Simulation summary

* Sr₆La₂Al₅Ta₃O₂₄ [R3̄m, rhombohedral]: r2SCAN meta-GGA ΔE(VB1–VB2) 0.04 eV
* Fr₂NaAl₃F₁₂ [R3̄m, rhombohedral]: r2SCAN meta-GGA ΔE(VB1–VB2) 0.00 eV
* AuAl₅Te₈ [P4̄2m, tetragonal]: r²SCAN+rVV10 ΔE(VB1–VB2) 0.00 eV
* oxovanadium(V) phosphate [P4/n, tetragonal]: r²SCAN+rVV10 ΔE(VB1–VB2) 0.75 eV